Simulation summary

Calculations on Cs2KMnCl6 in I4/mmm with r2SCAN with spin–orbit coupling yield a magnetic anisotropy energy density of 0.22 MJ/m³, an E_MAE of 0.41 meV per magnetic atom and a spin contribution to the magnetization of 0.15 T. With r2SCAN with spin–orbit coupling, we obtain for Ti5Mn7 in P-3m1, No. 164 a magnetic anisotropy energy density of -0.97 MJ/m³, an E_MAE of -0.15 meV per magnetic atom and a spin contribution to the magnetization of 0.51 T. Calculations on FeRu3 in Pmm2, No. 25 with r2SCAN with spin–orbit coupling yield a magnetic anisotropy energy density of 0.52 MJ/m³ and an E_MAE of 0.17 meV per magnetic atom. Calculations on TiFe2Pt3 in Pmmm, No. 47 with r2SCAN with spin–orbit coupling yield a magnetic anisotropy energy density of 1.93 MJ/m³, an E_MAE of 0.52 meV per magnetic atom, an anisotropy field of 5.8 T, a magnetic hardness parameter κ of 1.87, a BH_max limit of 137 kJ/m³ and a spin contribution to the magnetization of 0.83 T.